| Crystal | Space group | Theory | Result |
|---|---|---|---|
| Y₂Ag₅ | Ibam | r²SCAN | density 8.06 g/cm³; energy above competing phases 50 meV/atom; cohesive energy 3.46 eV/atom; states at Fermi level 0.65 per eV per atom |
| ordered Hf₀.₅Ti₀.₅NiSn | Pm | r²SCAN | energy above hull 9 meV/atom; cohesive energy 5.10 eV/atom; density 8.96 g/cm³; formation energy with spin-orbit coupling -0.622 eV/atom |